DFT results

WSSe (P-3m1) by r2SCAN+D3(BJ) -> cell volume V 115.4 Å³, number of atoms in the cell 6
Cs2BrCl (P4/mmm) by PBEsol -> volume of the conventional unit cell 143.9 Å³, number of atoms in the cell 4
LiF by PBEsol -> unit cell volume 64.15 Å³, number of atoms in the cell 8
NiPtHf₂Si₂ (P2₁/m) by SevenNet-l3i5 (machine-learned potential) -> unit cell volume (12 atoms) 185.8 Å³
Al₄Au₄La₃ (Immm) by r2SCAN -> unit cell volume 479.2 Å³, number of formula units Z 2
MnLaBaF₇ (P2₁/c) by HSE06 -> cell volume V 604.4 Å³, number of atoms in the cell 40
Ge₄SiC₃ (P3m1) by rev-vdW-DF2 -> conventional cell volume (8 atoms) 119.0 Å³
In₂ScTe₂S₂ (Cm) by r2SCAN+SOC -> cell volume 379.8 Å³, number of atoms in the cell 14
CuPd₃Zr₂ (P4mm) by r2SCAN -> unit cell volume (6 atoms) 100.5 Å³, volume per atom 16.75 Å³
AlYScN₃ (P3m1) by PBE -> volume of the unit cell (6 atoms) 87.12 Å³
Al₂Cu₃Ti (P6₃/mmc) by r2SCAN -> cell volume (12 atoms) 161.9 Å³
MnP-type NiSi by MACE-MPA-0 (a learned potential that was trained on PBE), at its own relaxed structure and not DFT's -> cell volume 96.64 Å³, number of formula units Z 4
Be₃PbS₃Se (Pmm2) by LDA -> unit-cell volume (8 atoms) 144.7 Å³
Au₃Pt₂ (I4/mmm) by PBEsol -> unit cell volume 161.6 Å³, number of formula units Z 2, volume per atom 16.16 Å³
Ga₂Os (I4/mmm) by TM -> conventional cell volume (6 atoms) 83.32 Å³
AlGa₂As₂Sb (P3m1) by PET-OMat-S (machine-learned potential) -> conventional cell volume (6 atoms) 154.5 Å³
CaLi (P4/mmm) by AM05 -> unit cell volume 62.42 Å³, number of atoms in the cell 2
AlCuAgMn (F-43m) by PET-OMat-S (machine-learned potential) -> unit cell volume 235.0 Å³, number of atoms in the cell 16
InVRu₂ (Fm-3m) by r2SCAN -> unit-cell volume 236.8 Å³, number of formula units Z 4, volume per atom 14.80 Å³
HfLi₅P₃ (C2/c) by PBE -> unit cell volume (Z = 4) 635.0 Å³, volume per atom 17.64 Å³
Cd₂MgTe₃ (C2) by r2SCAN -> conventional cell volume (12 atoms) 372.0 Å³
HgSnSiO (R3m) by r2SCAN -> cell volume (hexagonal axes, 12 atoms) 277.0 Å³, volume per atom 23.09 Å³
GaI (Fm-3m) by r2SCAN+rVV10 -> unit-cell volume 275.0 Å³, number of atoms in the cell 8
BaMnP2 (Imm2) by r2SCAN -> conventional cell volume (Z = 4) 372.3 Å³, volume per atom 23.27 Å³